Computed values

Within r2SCAN meta-GGA, Lu3Y13O24 [P1] (remark: signs depend on the cell's orientation) is found to have an ions' part of the Pockels coefficient (r11) of 0.07 pm/V, an ions' part of the Pockels coefficient (r23) of 0.05 pm/V, an ions' part of the Pockels coefficient (r43) of -0.03 pm/V, an ions' part of the Pockels coefficient (r32) of -0.03 pm/V, an ions' part of the Pockels coefficient (r33) of 0.04 pm/V and an ions' part of the Pockels coefficient (r62) of -0.01 pm/V.